Calculated properties

tetragonal InNb3Ti4 (P4/mmm, #123) | r²SCAN | net magnetization 0.00 Bohr magnetons per atom